| formula | space group | theory | remark | result |
|---|---|---|---|---|
| Cs3Ga2F9 | No. 194 | r²SCAN | - | volume of the unit cell 506.8 Å³; number of formula units Z 2 |
| ZrAu5Ag2 | No. 139 | MACE-MPA-0 (machine-learned potential) | - | volume of the unit cell (16 atoms) 295.9 Å³ |
| CoPdB2 | No. 14 | GGA-PBEsol | - | unit cell volume 142.2 Å³; number of formula units Z 4 |
| CuPt-ordered GaAlAs2 | No. 160 | GGA-PBEsol | - | volume of the unit cell (hexagonal axes) 273.8 Å³; number of formula units Z 3 |
| NiCo2Te4 | Fd-3m | r²SCAN | - | cell volume V (Z = 8) 1171 Å³; volume per atom 20.91 Å³ |
| HfTiO4 | Pmc21 | SevenNet-0 (machine-learned potential) | doubtful | volume of the unit cell (12 atoms) 228.6 Å³; volume per atom 19.05 Å³ |
| Cd4MnTeSe4 | No. 82 | r²SCAN+rVV10 | - | conventional cell volume 575.2 Å³; number of formula units Z 2 |
| Al2SiS | I-42d | GGA-PBEsol | - | cell volume 345.0 Å³; number of atoms in the cell 16 |